DFT results

DFT-r2SCAN run on KYP2O7 in P2_1/c finished: ΔE_hull = 10 meV atom⁻¹, cohesive energy of the solid = 5.78 eV per atom, density = 2.92 g/cc
DFT-r2SCAN run on NaCu2U2S6 in P-1 finished: ΔE_hull = 26 meV atom⁻¹, cohesive energy of the solid = 4.72 eV per atom, density = 5.37 g/cc, heat of formation with spin-orbit effects included = -1.317 eV per atom
r2SCAN+rVV10 run on C18H12Cl2N2O in P-1 finished: ΔE_hull = 331 meV atom⁻¹, cohesive energy of the solid = 5.22 eV per atom, density = 1.54 g/cc
r2SCAN+U run on Tl2NiCrF6 in I4/mmm finished: ΔE_hull = 87 meV atom⁻¹, density = 7.35 g/cc, heat of formation with spin-orbit effects included = -2.250 eV per atom
r2SCAN+U run on FeVO4·H2O in P-1 finished: ΔE_hull = 0.0 meV atom⁻¹, density = 3.28 g/cc; vs lab value: density = 3.28 g/cm³ (schubnelite)
r2SCAN+rVV10 run on Ag2CdSiTe3Se in Cm finished: ΔE_hull = 41 meV atom⁻¹, cohesive energy of the solid = 3.07 eV per atom, density = 5.77 g/cc, heat of formation with spin-orbit effects included = -0.223 eV per atom
DFT-r2SCAN run on Ca2Sb2O7 in Fd-3m finished: ΔE_hull = 27 meV atom⁻¹, cohesive energy of the solid = 4.98 eV per atom, density = 5.23 g/cc, heat of formation with spin-orbit effects included = -2.325 eV per atom
r2SCAN+U run on MnFeSbO6 in P4_2nm finished: ΔE_hull = 8 meV atom⁻¹, density = 5.79 g/cc, heat of formation with spin-orbit effects included = -1.728 eV per atom
r2SCAN+rVV10 run on MgBr2·2H2O in C2/m finished: ΔE_hull = 0.0 meV atom⁻¹, cohesive energy of the solid = 3.54 eV per atom, density = 2.91 g/cc
DFT-r2SCAN run on K2HgNp3O12 in C2/m finished: ΔE_hull = 58 meV atom⁻¹, cohesive energy of the solid = 5.16 eV per atom, density = 6.12 g/cc, heat of formation with spin-orbit effects included = -2.469 eV per atom
r2SCAN+rVV10 run on PdSBrCl in P-1 finished: ΔE_hull = 18 meV atom⁻¹, cohesive energy of the solid = 3.00 eV per atom, density = 4.49 g/cc
DFT-r2SCAN run on RuCd2H6 in Fm-3m finished: ΔE_hull = 8 meV atom⁻¹, cohesive energy of the solid = 2.51 eV per atom, density = 6.78 g/cc